* Zr4FeSi (space group P4/mcc): r2SCAN Zr-4d N(E_F) per eV per Zr atom 0.58, Fe-3d N(E_F) per eV per Fe atom 0.53, Si-3p N(E_F) per eV per Si atom 0.13
* Ca2MgCu (space group #63): r2SCAN Ca-3d N(E_F) per eV per Ca atom 0.78, Cu-3d N(E_F) per eV per Cu atom 0.062
* NiMnV4O12 (space group C2): r²SCAN+U modulus of elasticity in shear 32 GPa, elastic modulus 82 GPa
* Co-B-Ta amorphous alloy (30 at.% B and 11 at.% Ta, balance Co): r2SCAN (remark: a learned potential made the glass) harmonic c_V at 500 K 0.400 J g⁻¹ K⁻¹, harmonic c_V at 600 K 0.408 J g⁻¹ K⁻¹